[r2SCAN meta-GGA] Pt3RhO5 [Pm] (remark: the magnetic order is undecided): magnetic moment = 0.11 μB/formula unit
[ωB97X] β-RbCrCl3 [C2/m] (remark: other calculations of this phase find no net moment): magnetic moment = 4.0 μB/formula unit
[PBEsol+SOC] SrFeF6 [R-3] (remark: another spin order may be lower): magnetic moment = 2.00 μB/formula unit
[LAK] Heusler Ru2MnGa [Fm-3m] (remark: in its own antiferromagnetic order): magnetic moment = 0.00 μB/formula unit
[r2SCAN meta-GGA] AlRuO4 [I4_1md]: magnetic moment = 0.00 μB/formula unit
[r2SCAN meta-GGA] Lu4O5I2 [R-3m]: magnetic moment = 0.00 μB/formula unit
[r2SCAN meta-GGA] Li3LuO3 [Pm-3m]: magnetic moment = 0.00 μB/formula unit
[r2SCAN meta-GGA] 9R-barium manganese trioxide: magnetic moment = 0.00 μB/formula unit
[rMS-RPBEl] MgMnRhPt [F-43m]: magnetic moment = 4.54 μB/formula unit
[r2SCAN meta-GGA] CuGe2N3 [Cmc2_1]: magnetic moment = 0.00 μB/formula unit
[r²SCAN+rVV10] Na2Th3Te6 [C2/m]: magnetic moment = 0.00 μB/formula unit
[r²SCAN+U] vanadium trifluoride [P2_1/c]: magnetic moment = 2.0 μB/formula unit
[r2SCAN meta-GGA] CuNbS3 [Pnma]: magnetic moment = 0.00 μB/formula unit
[PW91] PdNi3 [C2/m]: magnetic moment = 2.35 μB/formula unit
[HSE06 hybrid DFT] Cs2BiTaO6 [Fm-3m]: magnetic moment = 0.00 μB/formula unit
[r²SCAN+U] Ni2MnTi3(AsO4)6 [R3] (remark: the magnetic order is undecided): magnetic moment = 1.00 μB/formula unit
[r²SCAN+rVV10] Mg6NbSb2N9 [C2/m]: magnetic moment = 0.00 μB/formula unit
[r²SCANh] CuCdVO4 [Cmcm]: magnetic moment = 0.00 μB/formula unit
[revPBE] NiPt [R-3m]: magnetic moment = 1.05 μB/formula unit
[WC] Li4Fe3NiO8 [R-3m] (remark: another spin order may be lower): magnetic moment = 5.29 μB/formula unit
[GGA-PBEsol] MnAu3Cu [C2/c] (remark: another spin order may be lower): magnetic moment = 4.04 μB/formula unit
[r²SCAN+rVV10] Ag2InGaO4 [P-3m1]: magnetic moment = 0.00 μB/formula unit
[r2SCAN meta-GGA] CoGaGe [P4/nmm]: magnetic moment = 0.00 μB/formula unit
[r²SCAN+rVV10] Ca3MgTe4 [Cmmm]: magnetic moment = 0.00 μB/formula unit
[HISS] Sc5MnCu4 [P4/mmm] (remark: other calculations of this phase find no net moment): magnetic moment = 3.96 μB/formula unit
[GGA-PBE] HfReBN [Cmcm]: magnetic moment = 0.00 μB/formula unit
[TPSS] ScV2N2I [P-6m2] (remark: another spin order may be lower): magnetic moment = 1.22 μB/formula unit
[r²SCAN+rVV10] LaThTe2Cl3 [P4/nmm]: magnetic moment = 0.00 μB/formula unit
[GGA-PBE] L12 Fe3Pd: magnetic moment = 8.52 μB/formula unit
[r2SCAN meta-GGA] MgV3Ru4 [P4/mmm]: magnetic moment = 0.71 μB/formula unit
[r2SCAN meta-GGA] Hf3Pt3Sb4 [I-43d]: magnetic moment = 0.00 μB/formula unit
[r2SCAN meta-GGA] Hg2Pd3VSe6 [P-3m1]: magnetic moment = 0.00 μB/formula unit